Simulation summary

- Na2RaSnSe4 (I-42m): MS-PBEl unit cell volume (Z = 2) 511.7 Å³